DFT results

calcium molybdenum fluoride (CaMoF$_6$) (space group R$\bar{3}$, no. 148) / r2SCAN+U and HSE06 / strongest infrared line: 514 cm-1 / strongest infrared line's intensity: 1352 km/mol / total infrared intensity: 2824 km/mol / highest polar longitudinal frequency: 663 cm-1
Pb$_2$Mg$_3$S$_4$Se (space group R3m, no. 160) / EV93 / mean electron mass: 0.95 m_e
MgCr2O4 (space group Fd-3m), (100) surface / RPBE / adsorption energy of O by RPBE: 0.73 eV / adsorption energy of CO by RPBE: -0.47 eV / adsorption energy of O less that of CO by RPBE: 1.20 eV
Na$_3$In(PO$_4$)$_2$ (space group C2/m, no. 12) / r²SCAN / band edge's slope at 300 K (conduction edge at a fixed lattice): -0.59 meV/K / band edge's zero point shift (conduction edge at a fixed lattice): -254 meV / band edge's shift at 300 K (conduction edge at a fixed lattice): -363 meV
PuHCl$_6$ (space group C2/c, no. 15) / r2SCAN+rVV10 / effective density of valence states at 300 K: 5.9e+20 per cm³ / distance to the next valence band of its spin: 0.00 eV / distance to the valence top of the other spin: 0.20 eV
Ag2ZrCl6 (space group R-3), +1% biaxial strain in the (0001) plane / PET-MAD-S 1.6+D3(BJ) (machine-learned potential) (remark: without LO-TO splitting) / top optical phonon: 320 cm-1
HfNb3O6 (space group R-3) / r²SCAN / mean Bader charge (Hf): 2.69 e / mean Bader charge (Nb): 1.72 e / mean Bader charge (O): -1.31 e
tantalum manganese silicide (Ta$_2$Mn$_3$Si) (space group P6$_3$/mmc, no. 194) / r²SCAN / volume: 13.5 Å³/atom
La3PtAg (space group C2/m) / r²SCAN / nearest neighbours (Ag–Ag): 2.86 Å / nearest neighbours (La–Pt): 2.90 Å / nearest neighbours (La–Ag): 3.10 Å
Ir$_2$ZrIn intermetallic (space group Pmmm, no. 47) / r²SCAN / states at the Fermi level: 0.24 per eV per atom
4H-SiC, vanadium dopant on a Si site next to a vacancy on the C sublattice / HSE / transition level above valence band (-1/-2): 2.54 eV / transition level below conduction band (-1/-2): 0.60 eV
Hf$_2$FeAu intermetallic (space group P4/mmm, no. 123) / r²SCAN / unscreened plasma energy of free electrons: 4.48 eV / least unscreened plasma energy over polarisations: 2.68 eV / lowest plasmon: 14.16 eV / sunlight absorbed by an opaque piece: 43 % / daylight through a 10 nm film: 32 % / width of hyperbolic range: 0.00 eV
barium magnesium fluoride (BaMgF$_4$) (space group Cmc2$_1$, no. 36), vacancy on the F sublattice (V$_\text{F}$), under growth conditions most conducive to the defect, on the 4a site at (0, 0.48, 0.35) / r2SCAN with HSE06 band edges / formation energy with Fermi level at valence band top (charge +1): -6.52 eV / formation energy with Fermi level at valence band top (charge 0): 1.12 eV / formation energy with Fermi level at valence band top (charge -1): 9.07 eV
Ga3AsS3 (space group Cm) / r2SCAN + SOC / undoped carriers of each sign (900 K): 3e+16 per cm³
MnCu$_4$Al$_5$ intermetallic (space group P4/mmm, no. 123), -0.75% equibiaxial strain in (100) / GAM (remark: doubtful) / density of states within about 0.2 eV of the Fermi level: 0.317 states/eV per atom
Mg2SiO4 (space group I-42d), at 3 GPa / r2SCAN+D3(BJ)-ATM / lowest optical phonon at the zone centre (negative if imaginary): 152.5 cm⁻¹ / mean electronic relative permittivity: 2.683 / long-wavelength refractive index (mean over directions): 1.638 / birefringence (extraordinary less ordinary index): -0.017; vs measured: Mg2SiO4 (forsterite) at ambient pressure: refractive index 1.67 (at 589 nm, single value for birefringent crystal); Mg2SiO4 (forsterite, Pnma) at ambient pressure: size of the birefringence 0.035 (at 589 nm, gamma minus alpha)
GeSi5 (space group Imm2), +3% uniaxial strain along [001], other dimensions held / GFN1-xTB (tight binding) / theoretical band gap: 0.39 eV
strontium bismuth selenide (SrBiSe$_3$) (space group P2$_1$2$_1$2$_1$, no. 19) / r2SCAN+rVV10 / distance to the next valence band: 0.00 eV
Cs2NaNbOF5 (space group I4mm) / r²SCAN / net moment: 0.00 μB/atom
Pd$_4$Zn$_9$ intermetallic (space group I$\bar{4}$2m, no. 121) / r²SCAN / bulk modulus: 126 GPa
rubidium manganese scandium telluride (RbMnScTe$_3$) (space group Cmcm, no. 63) / r2SCAN+rVV10 shifted to the HSE06 gap / theoretical onset above band gap: 0.15 eV / onset of direct absorption at 10 per μm: 2.29 eV / direct absorption at 589 nm: 2.6 per μm / efficiency of an ideal solar cell 0.5 μm thick by direct absorption: 20.1 %
zinc-blende BP, Be dopant on a B site (Be$_\text{B}$), in the growth limit that most favours this defect / r2SCAN with HSE06 band edges / formation energy with Fermi level at valence band top (charge 0): 1.59 eV / formation energy with Fermi level at valence band top (charge -1): 1.80 eV
α-NbPd$_3$, Al dopant on a Nb site (Al$_\text{Nb}$), 1/9 substitution / GGA-PBEsol / substitution energy: -0.63 eV
yttrium aluminum carbide (Y$_3$AlC$_3$) (space group Pmma, no. 51), hole carriers / r2SCAN + SOC (remark: The undoped crystal's own electrons and holes change the coefficient by 10 μV/K or more up to 10²¹ per cm³ at 300 K, up to 10²¹ at 600 K and up to 10²¹ at 900 K, and the second set's often at heavier doping and lower temperature too. Those values, of which some even have their sign reversed, hang on the overlap, and on giving electrons and holes the same relaxation time. r2SCAN can close a real gap. HSE06 gives these bands no gap) / Seebeck coefficient at 900 K (doping 1e+18 per cm³): -2 μV/K / Seebeck coefficient at 900 K (doping 1e+19 per cm³): -2 μV/K / Seebeck coefficient at 900 K (doping 1e+21 per cm³): -8 μV/K